According to LDA, Li3AgF6 (R3) (remark: doubtful: it includes the strain energy of another functional's geometry) has a formation energy of -2.28 eV per atom. At the r2SCAN level, CaPd2Al2 (P4/nmm) shows a formation energy of -0.80 eV per atom. At the r2SCAN level, Sc3PbN (Pm-3m) shows a formation energy of -1.19 eV per atom. At the MS2 level, YSc4Ir5 (P4/mmm) (remark: doubtful: it includes the strain energy of another functional's geometry) shows a formation energy of -0.90 eV per atom. According to HSE06, HoCrO4 (holmium chromate(V)) (I4_1/amd) has a formation energy of -2.59 eV per atom. At the r2SCAN level, Nd7ThB48 (I4/mmm) shows a formation energy of -0.54 eV per atom. At the WC level, TiMnPtAl intermetallic (F-43m) (remark: doubtful: it includes the strain energy of another functional's geometry) shows a formation energy of -0.71 eV per atom. According to vdW-DF-cx, Sc5Co4Si (scandium cobalt silicide) (P4/mmm) (remark: doubtful: it includes the strain energy of another functional's geometry) has a formation energy of -0.44 eV per atom. According to RPA@r2SCAN, GaLiRbCsH6 (P3m1) has a formation energy of -0.23 eV per atom. At the LAK level, Rh3CuAl4 (P4/mmm) shows a formation energy of -0.90 eV per atom. At the r2SCAN level, La2Mo2N5 (lanthanum molybdenum nitride) (P4/mmm) shows a formation energy of -1.15 eV per atom. According to MACE-MPA-0 (machine-learned potential), NiCu4Ag2Zn intermetallic (P4/mmm) has a formation energy of 0.07 eV per atom. According to r2SCAN, Cs2ZnCl4 (dicesium zinc tetrachloride) (I4/mmm) has a formation energy of -1.91 eV per atom. Experimentally, Cs2ZnCl4 (Pnma) has a formation enthalpy of -1340.5 kJ/mol (298.2 K, solution calorimetry). According to rVV10, NbCo2Fe intermetallic (P4/mmm) (remark: not the ground state) has a formation energy of -0.06 eV per atom. At the r2SCAN level, BaHgIn intermetallic (C2/m) shows a formation energy of -0.60 eV per atom. According to rVV10, ThOSe (thorium oxide selenide) (P4/nmm) has a formation energy of -3.04 eV per atom.